Simulation summary

DFT-LDA gives Hf2Pd in I4/mmm (remark: doubtful: the cell isn't fully relaxed) a theoretical band gap of 0.00 eV.

r2SCAN+rVV10 predicts that amorphous As<sub>13</sub>Se<sub>58</sub>S<sub>29</sub> (at.%) (remark: a learned potential made the glass; this method failed its lab check; its conductivities tend to be low) has a Allen-Feldman thermal conductivity (100 K) of 0.121 W/(m K), a Allen-Feldman thermal conductivity (150 K) of 0.127 W/(m K), a Allen-Feldman thermal conductivity (200 K) of 0.129 W/(m K), a Allen-Feldman thermal conductivity (250 K) of 0.130 W/(m K), a Allen-Feldman thermal conductivity (400 K) of 0.131 W/(m K) and a Allen-Feldman thermal conductivity (500 K) of 0.131 W/(m K).

optB86b-vdW predicts that WRu<sub>2</sub>In in P4/mmm has a formation energy of 0.04 eV/atom.

r2SCAN+rVV10 predicts that YInSe3 in R3m has an energy above hull of 27 meV/atom, a cohesive energy of 4.42 eV/atom and a density of 5.08 g/cm³.

r2SCAN shifted to the HSE06 gap predicts that polar orthorhombic hafnium oxide in Pca2<sub>1</sub> has a refractive index at 589 nm (along a) of 2.10, a refractive index at 589 nm (along b) of 2.16 and a refractive index at 589 nm (along c) of 2.11. Experiment gives HfO2 (phase not stated) a refractive index of 1.95 (infrared) and a refractive index of 2.122 (at 589 nm).

r2SCAN with spin–orbit coupling gives electron transport in PbPdF<sub>4</sub> in I4/mcm (remark: The undoped crystal's own electrons and holes change the coefficient by 10 μV/K or more up to 10¹⁸ per cm³ at 900 K, and the second set's often at heavier doping and lower temperature too. Those values hang on the gap, and on giving electrons and holes the same relaxation time. r2SCAN usually makes a gap too narrow. HSE06 gives these bands a gap of 2.87 eV) a Seebeck coefficient at 300 K (doping 1e+18 per cm³) of -512 μV/K, a Seebeck coefficient at 300 K (doping 1e+19 per cm³) of -316 μV/K, a Seebeck coefficient at 300 K (doping 1e+20 per cm³) of -140 μV/K and a Seebeck coefficient at 300 K (doping 1e+21 per cm³) of -56 μV/K.

r²SCAN predicts that Cr<sub>2</sub>RuB<sub>12</sub> in Pnnm has a volume of 7.6 Å³/atom.

r²SCAN predicts that Mn<sub>40</sub>Fe<sub>15</sub>Be in P1 has a bulk modulus of 86 GPa.

HSE predicts that CsAg2VO4 in I-42m has a theoretical band gap of 3.01 eV.

HSE predicts that Cu3NiCr8S16 in R3m has a theoretical band gap of 0.00 eV.

HSE gives Sr<sub>6</sub>SiGeO<sub>2</sub> in Imm2 (under 2 GPa pressure) a volume of 24.7 Å³/atom.

r2SCAN+U predicts that CaNiTi2O6 in C2/c has a bulk over shear modulus of 1.43, a longitudinal sound speed of 5.42 km/s, a transverse sound speed of 3.26 km/s, a mean sound speed of 3.60 km/s, a Debye temperature of 468 K and a minimum lattice thermal conductivity of 1.3 W/(m K).

r2SCAN+rVV10 gives orthorhombic AlInN<sub>2</sub>(010) [wurtzite (10-10)] with a cubic YPt<sub>2</sub>(100) overlayer (remark: this method failed a lab check: work of separation) a work of separation of 3.14 J/m².

r2SCAN+rVV10 with HSE06 band edges gives Si replacing Al in chalcopyrite silver aluminum telluride (remark: further charges may be stable) a zero phonon line (hole capture at charge -1) of 1.32 eV, a relaxation energy (hole capture at charge -1) of 0.71 eV, an emission peak if radiative (hole capture at charge -1) of 0.61 eV and an emission width at 300 K (hole capture at charge -1) of 0.45 eV.

r²SCAN predicts that Ca6CuAu3 in P21/m has a mean Bader charge (Ca) of 1.29 e, a mean Bader charge (Cu) of -1.63 e and a mean Bader charge (Au) of -2.03 e.

r2SCAN+rVV10 predicts that Ba2(C2O4)2·7H2O in C2/c has a field gradient Vzz (Ba) of -4.43 ×10²¹ V/m², a field gradient's asymmetry (Ba) of 0.80, a quadrupole coupling size (Ba) of 25.3 MHz and a highest NQR line (Ba) of 13.9 MHz.

r2SCAN+rVV10 with HSE06 band edges predicts that a S vacancy in BaAg<sub>2</sub>SnSeS<sub>3</sub> in P1 (under growth conditions most conducive to the defect, on the 1a site at (0.56, 0.65, 0.48)) (remark: further charges may be stable) has a formation energy with Fermi level at valence band top (charge 0) of 1.00 eV.

r2SCAN shifted to the HSE06 gap predicts that MnRhVSe4 in P1 has a refractive index at 589 nm (at 36° from b) of 3.47, a refractive index at 589 nm (at 39° from a) of 3.93 and a refractive index at 589 nm (at 49° from c) of 4.18.

r²SCAN gives the WTeO<sub>6</sub> (10-11) surface in R-3 (half a layer of Te termination above O, from the bulk band edges) a surface electron affinity of 4.84 eV.

r²SCAN gives A15 W<sub>3</sub>Si a density of 16.22 g/cm³, an energy above competing phases of 64 meV/atom, a cohesive energy of 7.20 eV/atom and a states at Fermi level of 0.38 per eV per atom. Experiment gives W3Si (Pm-3n) a density of 16.2 g/cm³ (X-ray).

r²SCAN predicts that RbTmO<sub>2</sub> in R-3m has a mean phonon frequency (Rb) of 103 cm-1, a mean phonon frequency (Tm) of 139 cm-1 and a mean phonon frequency (O) of 371 cm-1.

r²SCAN predicts that Mg<sub>5</sub>Ag<sub>4</sub>Al<sub>4</sub> in I4/m has a colour CIELAB (L*) of 90, a colour CIELAB (a*) of -2, a colour CIELAB (b*) of -1 and a colour CIELAB (C*) of 2.

r2SCAN+rVV10 gives KNdTe4 in P4/nbm a field gradient Vzz (K) of -0.28 ×10²¹ V/m², a field gradient's asymmetry (K) of 0.00, a quadrupole coupling size (K) of 0.411 MHz, a highest NQR line (K) of 0.206 MHz, a field gradient Vzz (Te) of 72.4 ×10²¹ V/m² and a field gradient's asymmetry (Te) of 0.16.

r²SCAN gives Sr<sub>2</sub>AgGa in Fm-3m a phonon-limited resistivity at 300 K of 34.5 μΩ cm.